Computed values

DFT-r2SCAN predicts that Na3Sc2InSe6 in C2/m has a scandium electric field gradient (Vzz) of 0.033 ×10²¹ V/m², a (Vxx − Vyy)/Vzz at the Sc site of 0.94, a Sc NQCC (absolute value) of 0.178 MHz, a highest pure quadrupole resonance frequency of scandium of 0.035 MHz, an indium electric field gradient (Vzz) of -0.30 ×10²¹ V/m² and a (Vxx − Vyy)/Vzz at the In site of 0.04.